According to r2SCAN, Ca on a ZnTe(001) substrate has an interface energy of -3.66 J m⁻².